First-principles data

Y3ScSb2 (Ibam, No. 72) was studied in r2SCAN+rVV10, where its magnetisation equals 0.039 T and its spin polarisation at Fermi level equals 20 %.

BaSr2Tl3Sn3H3 (R3, No. 146) was studied in MACE-MPA-0 (machine-learned potential), where its lowest optical phonon at the zone centre (negative if imaginary) equals 36.01 cm⁻¹.

A missing Si atom in Cu2HgSiSe3S (Cm, No. 8) (at the allowed chemical potentials that minimize its formation energy) was studied in r2SCAN with HSE06 band edges, where its formation energy with Fermi level in mid gap equals 3.23 eV.

Within DFT (r2SCAN), Mg3Ag2Ga2 (Immm, No. 71) (remark: metallic, and in good metals electrons carry most of the heat) is found to have a bulk over shear modulus of 2.38, a longitudinal sound speed of 4.30 km/s, a transverse sound speed of 2.23 km/s, a mean sound speed of 2.50 km/s, a Debye temperature of 282 K and a minimum lattice thermal conductivity of 0.70 W/(m K).

Within r2SCAN+rVV10, Ba(OH)Cl·2H2O (P4/nmm, No. 129) is found to have a nearest neighbours (O–H) of 0.96 Å, a nearest neighbours (Ba–O) of 2.76 Å and a nearest neighbours (Ba–Cl) of 3.17 Å.

In6PSb5 (Pmmm, No. 47) was studied in DFT (r2SCAN) (remark: doubtful), where its reflectance at 589 nm equals 69.71 %, its refractive index at 589 nm equals 3.047, its extinction coefficient at 589 nm equals 4.884 and its extinction coefficient at 193 nm equals 2.090.

Within r2SCAN+rVV10, FrSH (I4/m) is found to have a field gradient Vzz (H) of 2.04 ×10²¹ V/m², a field gradient's asymmetry (H) of 0.01, a quadrupole coupling size (H) of 0.141 MHz, a highest NQR line (H) of 0.106 MHz, a field gradient Vzz (S) of 17.6 ×10²¹ V/m² and a field gradient's asymmetry (S) of 0.06.

Within r2SCAN+U, La3FeO7 (Cmcm, No. 63) is found to have a plasma frequency of 0.98 eV, a rms Fermi velocity of 1.55 ×10⁵ m/s, a resistivity times mean free path of 87.2 ×10⁻¹⁶ Ω m², a lowest plasma frequency of 0.60 eV, a highest plasma frequency of 1.40 eV and a resistivity times mean free path along best axis of 50.3 ×10⁻¹⁶ Ω m².

In2GaAl2N5 (I-4m2, No. 119) was studied in DFT (r2SCAN), where its volume equals 12.5 Å³/atom.

TbNiSb2 (P4/nmm) was studied in DFT (r2SCAN), where its states at the Fermi level equals 0.55 per eV per atom.

A defect pair of Sr on the Hf site and Si on the Hf site in ferroelectric orthorhombic HfO2 was studied in hybrid DFT (HSE06) (remark: some electrons of Si_Hf–Sr_Hf(-4) may be the host's own), where its transition level above valence band (-2/-4) equals 5.50 eV and its transition level below conduction band (-2/-4) equals 0.59 eV.

Within r2SCAN+U, CaMnP2O7 (P2_1/c, No. 14) is found to have a hole mass (at 12° from [101]) of 27 m_e.

CsAg3Se2 (P-3m1, No. 164) was studied in PBEsol+SOC, where its theoretical band gap equals 1.76 eV.

Within DFT (r2SCAN), YRuGa2 (Pnma, No. 62) is found to have a bulk modulus of 117 GPa.

Within hybrid DFT (HSE06), LaIrAs (I4_1md, No. 109) ((100) biaxial strain, ε = +1%) is found to have a volume of 22.0 Å³/atom.

Within r2SCAN+rVV10 with HSE06 band edges, a missing Bi atom in BiSe2 (C2/m, No. 12) (at the allowed chemical potentials that minimize its formation energy) (remark: further charges may be stable) is found to have a formation energy with Fermi level in mid gap of 1.03 eV.

Sn-119 Mossbauer data on C15H16Cl4S2Sn (C2/c, No. 15) was studied in r2SCAN+rVV10, where its isomer shift against CaSnO3 or SnO2 (Sn) equals 0.96 mm/s, its quadrupole splitting (Sn) equals 0.43 mm/s, its field gradient Vzz (Sn) equals -5.14 ×10²¹ V/m² and its field gradient's asymmetry (Sn) equals 0.23.

Within DFT (r2SCAN), Ni6RhGe (C2/m, No. 12) is found to have a states at the Fermi level per eV per atom of its element (Ni 3d) of 1.13, a states at the Fermi level per eV per atom of its element (Rh 4d) of 0.87, a states at the Fermi level per eV per atom of its element (Ge 4s) of 0.057 and a states at the Fermi level per eV per atom of its element (Ge 4p) of 0.25.

Within DFT (r2SCAN), Fe2CoRh (P4/mmm, No. 123) is found to have a volume of 12.4 Å³/atom.

Ba2NbVO6 (I4/mmm) was studied in r2SCAN+U, where its distance to the next valence band of its spin equals 0.00 eV.

LaRh4O8 (R-3m) was studied in DFT (r2SCAN), where its spin polarisation of current equals -99 %.

TiMnNiAl (F-43m, No. 216) was studied in hybrid DFT (HSE06) (remark: doubtful), where its theoretical smallest direct gap equals 0.924 eV.

Within DFT (r2SCAN), Ag5(HF2)2F8 (C2/m, No. 12) is found to have a lowest optical vibration at Γ of 25 cm⁻¹.

The (001) surface of Pt7Ag3 (Amm2) was studied in DFT (r2SCAN), where its surface energy equals 1.55 J/m2.